Simulation summary

Sr2CdZn3 (No. 187) by DFT-PBEsol -> net moment 0.00 μB/formula unit
TiCr5Ga2 (P-4m2) by DFT-r2SCAN -> net moment 1.2 μB/formula unit
potassium ferrite (No. 61) by r2SCAN+U -> net moment 0.00 μB/formula unit
Co5NbTe4 (No. 8) by DFT-r2SCAN -> net moment 2.0 μB/formula unit
UIrIn (No. 189) by DFT-r2SCAN -> net moment 0.00 μB/formula unit
Cs2RhH5 (No. 42) by DFT-r2SCAN -> net moment 0.00 μB/formula unit
Ni2Cu (No. 15) by HSEsol (remark: doubtful: the cells may be in different spin or electronic states, so their differences needn't come from the stated change; another spin order may be lower) -> net moment 1.75 μB/formula unit
MgAl3O (No. 164) by DFT-r2SCAN -> net moment 0.00 μB/formula unit
LiAgSnF6 (No. 146) by DFT-r2SCAN -> net moment 0.00 μB/formula unit
Sc3Co2Zn (No. 123) by HISS (remark: other calculations of this phase find no net moment) -> net moment 0.77 μB/formula unit
Fe5Ga2Si (No. 59) by DFT-r2SCAN -> net moment 0.00 μB/formula unit
La2MgNiO6 (No. 148) by DFT-r2SCAN -> net moment 0.00 μB/formula unit
L12 Ni3In by DFT-PBE -> net moment 0.69 μB/formula unit
GdCu5 (No. 191) by DFT-r2SCAN -> net moment 7.46 μB/formula unit
TiNi14Ga (No. 123) by DFT-r2SCAN -> net moment 7.23 μB/formula unit
KSi2P3 (C2/c) by DFT-r2SCAN -> net moment 0.00 μB/formula unit
TiCrCo2Si2 (No. 31) by DFT-PBEsol -> net moment 0.00 μB/formula unit
Sc3N (C2/m) by DFT-r2SCAN (remark: the magnetic order is undecided) -> net moment 0.73 μB/formula unit
LaHfO (No. 147) by DFT-r2SCAN -> net moment 0.00 μB/formula unit
SnVAsO6 (No. 149) by BLYP (remark: not the ground state) -> net moment 1.87 μB/formula unit
sodium bromate (No. 198) by DFT-PBE -> net moment 0.00 μB/formula unit
UTi2O6 (No. 12) by DFT-PBEsol -> net moment 2.00 μB/formula unit
CaNiAl9 (P63/mmc) by DFT-PBE -> net moment 0.00 μB/formula unit
CsLuO2 (No. 194) by r2SCAN+rVV10 -> net moment 0.00 μB/formula unit
LaAg2PuO2Te2 (No. 99) by DFT-r2SCAN -> net moment 0.00 μB/formula unit
CoPdNi (No. 156) by DFT-r2SCAN (remark: another spin order may be lower) -> net moment 3.02 μB/formula unit
Ba2RuTaO6 (No. 225) by WC -> net moment 0.91 μB/formula unit
CaV6Re4O24 (No. 148) by DFT-HSE06 -> net moment 0.00 μB/formula unit
layered LiMoO2 (No. 166) by r2SCAN+rVV10 -> net moment 0.00 μB/formula unit
Mo5B5Sb (No. 65) by DFT-r2SCAN -> net moment 0.00 μB/formula unit
MgMnAu2O6 (No. 15) by r2SCAN+U -> net moment 0.00 μB/formula unit
YSiB (No. 74) by DFT-r2SCAN -> net moment 0.00 μB/formula unit